Mn₂VBr₆ (C2/m) by r2SCAN+U+rVV10 => mean atoms-in-molecules (AIM) charge on Mn 1.35 e, mean atoms-in-molecules (AIM) charge on V 1.35 e, mean atoms-in-molecules (AIM) charge on Br -0.67 e